Calculated properties

[DFT (r2SCAN)] Ag2O3 [Fdd2]: dimensionless Fröhlich hole–LO-phonon coupling strength = 0.30, electron Fröhlich coupling constant = 0.16
[DFT (r2SCAN)] half-Heusler TiRhBi: dimensionless Fröhlich hole–LO-phonon coupling strength = 0.32, electron Fröhlich coupling constant = 0.29
[DFT (r2SCAN)] Mg2SnSiP4 [I-4]: dimensionless Fröhlich hole–LO-phonon coupling strength = 0.47, electron Fröhlich coupling constant = 0.36
[DFT (r2SCAN)] IrSb2 [P21/c]: dimensionless Fröhlich hole–LO-phonon coupling strength = 0.19, electron Fröhlich coupling constant = 0.31
[DFT (r2SCAN)] YCuSnS3 [P21/m]: dimensionless Fröhlich hole–LO-phonon coupling strength = 1.5, electron Fröhlich coupling constant = 1.7